Simulation summary

Compound & Method & Site moments (Co) [μB] \\
\hline
Ruddlesden-Popper Sr$_{2}$CoO$_{4}$ & r²SCAN+U & 2.51 \\